CaOsGeSi (Cmcm) by PET-OMAD, quasi-harmonic to first order, at constant pressure (on a structure that the potential relaxed and DFT didn't) -> molar heat capacity C_p at 300 K using a machine-learning force field 92.4 J/(mol K)
YTaS4 (P2/c) by GGA-PBEsol -> min. optical phonon freq. at Γ (imag. as negative) 75.59 cm^-1, average linear CTE at 300 K 7.767 ×10⁻⁶ K⁻¹, mode-averaged Grüneisen parameter at T = 300 K 1.050, C_P(T = 300 K) 136.56 J/(mol K), S(298.15 K) 179.94 J/(mol K)
HfTcRuSb (P4/nmm), element: Sb by PBEsol, harmonic -> PBEsol first phonon gap edge ratio (upper/lower, 1 if gapless) 1, E_ZPE from PBEsol phonons 30.7 meV per atom, harmonic lattice entropy at 298 K from PBEsol phonons 129.6 J/(mol K), PBEsol antimony phonon band center 160 cm^-1, antimony mean force constant ⟨F⟩ calculated with PBEsol 196 N/m, DFT-PBEsol per-axis ⟨u²⟩^(1/2) of Sb at T = 0 K 0.0308 angstrom
Sm2CuCoO6 (R-3) by PBEsol, harmonic -> PBEsol first phonon gap edge ratio (upper/lower, 1 if gapless) 1.08, E_ZPE from PBEsol phonons 57.4 meV per atom, harmonic lattice entropy at 298 K from PBEsol phonons 228 J/(mol K)
InAl2P2As (I-4m2) by PET-OMAD-S (machine-learned potential) -> min. optical phonon freq. at Γ (imag. as negative) 73.49 cm^-1, average linear CTE at 300 K 3.600 ×10⁻⁶ K⁻¹, mode-averaged Grüneisen parameter at T = 300 K 0.484, C_P(T = 300 K) 131.58 J/(mol K), S(298.15 K) 165.78 J/(mol K)
rutile titania (TiO2) (P42/mnm) by r²SCAN+U, harmonic -> zero-point energy (r2SCAN+U) 70.9 meV per atom, r2SCAN+U vibrational entropy S_vib at 298 K 51.3 J/(mol K); vs experimental value: standard entropy 12 cal/(mol K) (rutile, 298 K)
TiSi3Ru4 (Im-3m) by PET-OMAD-S (machine-learned potential) -> average linear CTE at 300 K 8.145 ×10⁻⁶ K⁻¹, mode-averaged Grüneisen parameter at T = 300 K 2.097, C_P(T = 300 K) 179.68 J/(mol K), S(298.15 K) 192.40 J/(mol K)
BaSb2O4 (Pccn) by a learned potential, harmonic, on a structure that the potential relaxed and DFT didn't -> upper edge divided by lower edge of the lowest-frequency gap in the phonon spectrum computed with a machine-learning force field (1 without a gap) 1.03, ZPE (MLIP) 51.5 meV per atom, vibrational contribution to the entropy at T = 298 K (ML potential) 192.5 J/(mol K)